Calculated properties

r2SCAN+rVV10 gives C₁₅H₁₇NO₃ (space group P2₁, No. 4) a mean Bader basin volume (C) of 9.4 Å³, a mean Bader basin volume (H) of 6.6 Å³, a mean Bader basin volume (O) of 16.4 Å³ and a mean Bader basin volume (N) of 11.0 Å³.
r²SCAN gives Pd₈Sn₂B (space group Immm, No. 71) a mean Bader basin volume (Pd) of 16.1 Å³, a mean Bader basin volume (Sn) of 15.7 Å³ and a mean Bader basin volume (B) of 7.2 Å³.
r2SCAN+rVV10 gives YAuTe₂ (space group Ima2, No. 46) a mean Bader basin volume (Y) of 16.1 Å³, a mean Bader basin volume (Au) of 24.5 Å³ and a mean Bader basin volume (Te) of 34.5 Å³.
r²SCAN predicts that Nb3Mn (space group Immm) has a mean Bader basin volume (Nb) of 17.3 Å³ and a mean Bader basin volume (Mn) of 15.6 Å³.
r2SCAN+U+rVV10 predicts that K2MgMnCl6 (space group R-3m) has a mean Bader basin volume (K) of 22.9 Å³, a mean Bader basin volume (Mg) of 5.3 Å³, a mean Bader basin volume (Mn) of 10.7 Å³ and a mean Bader basin volume (Cl) of 31.3 Å³.
r²SCAN predicts that FeNi₅Zn₄ (space group P4/mmm, No. 123) has a mean Bader basin volume (Fe) of 10.6 Å³, a mean Bader basin volume (Ni) of 12.0 Å³ and a mean Bader basin volume (Zn) of 11.2 Å³.
r²SCAN gives Y₅ScRu₆ (space group Immm, No. 71) a mean Bader basin volume (Y) of 14.1 Å³, a mean Bader basin volume (Sc) of 10.7 Å³ and a mean Bader basin volume (Ru) of 24.3 Å³.
r2SCAN+U gives K₂Fe(AsO₄)₂ (space group P3̄, No. 147) a mean Bader basin volume (K) of 20.1 Å³, a mean Bader basin volume (Fe) of 6.9 Å³, a mean Bader basin volume (As) of 7.7 Å³ and a mean Bader basin volume (O) of 15.7 Å³.
r2SCAN+rVV10 gives Y₄RhTe₃ (space group P2/c, No. 13) a mean Bader basin volume (Y) of 16.9 Å³, a mean Bader basin volume (Rh) of 35.6 Å³ and a mean Bader basin volume (Te) of 41.2 Å³.
r²SCAN predicts that Pt3CuAu2 (space group P-3m1) has a mean Bader basin volume (Pt) of 16.6 Å³, a mean Bader basin volume (Cu) of 10.8 Å³ and a mean Bader basin volume (Au) of 16.0 Å³.
r²SCAN gives BaIn2Al2 (space group P4/nmm) a mean Bader basin volume (Ba) of 28.3 Å³, a mean Bader basin volume (In) of 32.0 Å³ and a mean Bader basin volume (Al) of 20.5 Å³.
r²SCAN gives RhCuIn2 (space group P4/mmm) a mean Bader basin volume (Rh) of 18.6 Å³, a mean Bader basin volume (Cu) of 14.3 Å³ and a mean Bader basin volume (In) of 16.6 Å³.
r²SCAN predicts that KNbSi2O7 (space group P4bm) has a mean Bader basin volume (K) of 19.0 Å³, a mean Bader basin volume (Nb) of 9.2 Å³, a mean Bader basin volume (Si) of 2.7 Å³ and a mean Bader basin volume (O) of 16.9 Å³.
r²SCAN gives Pd₆ZnIn₃ (space group P2₁/m, No. 11) a mean Bader basin volume (Pd) of 17.3 Å³, a mean Bader basin volume (Zn) of 11.9 Å³ and a mean Bader basin volume (In) of 15.4 Å³.
r²SCAN gives La₄Sc (space group R3̄m, No. 166) a mean Bader basin volume (La) of 36.5 Å³ and a mean Bader basin volume (Sc) of 30.4 Å³.
r²SCAN predicts that YScIrPd (space group F-43m) has a mean Bader basin volume (Y) of 13.7 Å³, a mean Bader basin volume (Sc) of 10.9 Å³, a mean Bader basin volume (Ir) of 28.2 Å³ and a mean Bader basin volume (Pd) of 22.7 Å³.
r²SCAN predicts that Ba₃Pd₄Ag₂ (space group C2/m, No. 12) has a mean Bader basin volume (Ba) of 28.0 Å³, a mean Bader basin volume (Pd) of 24.8 Å³ and a mean Bader basin volume (Ag) of 25.0 Å³.
r²SCAN gives Co8Ge (space group I4/mmm) a mean Bader basin volume (Co) of 10.8 Å³ and a mean Bader basin volume (Ge) of 13.7 Å³.
r2SCAN+U+rVV10 predicts that CsTl₂MnBr₅ (space group I4/mcm, No. 140) has a mean Bader basin volume (Cs) of 36.6 Å³, a mean Bader basin volume (Tl) of 30.6 Å³, a mean Bader basin volume (Mn) of 14.6 Å³ and a mean Bader basin volume (Br) of 37.5 Å³.
r²SCAN gives Y₂CuGe (space group Amm2, No. 38) a mean Bader basin volume (Y) of 17.2 Å³, a mean Bader basin volume (Cu) of 25.9 Å³ and a mean Bader basin volume (Ge) of 29.9 Å³.
r²SCAN gives Ag₅GaAl₂ (space group Immm, No. 71) a mean Bader basin volume (Ag) of 18.4 Å³, a mean Bader basin volume (Ga) of 19.9 Å³ and a mean Bader basin volume (Al) of 12.5 Å³.
r2SCAN+U gives Mn₃Pa₂O₈ (space group C2/m, No. 12) a mean Bader basin volume (Mn) of 9.5 Å³, a mean Bader basin volume (Pa) of 17.1 Å³ and a mean Bader basin volume (O) of 13.8 Å³.
r²SCAN predicts that Pd₅SiSb (space group P4/mmm, No. 123) has a mean Bader basin volume (Pd) of 16.6 Å³, a mean Bader basin volume (Si) of 10.0 Å³ and a mean Bader basin volume (Sb) of 17.7 Å³.
r2SCAN+U predicts that CsAcCoO₄ (space group P2₁/m, No. 11) has a mean Bader basin volume (Cs) of 37.3 Å³, a mean Bader basin volume (Co) of 9.0 Å³, a mean Bader basin volume (Ac) of 22.3 Å³ and a mean Bader basin volume (O) of 17.5 Å³.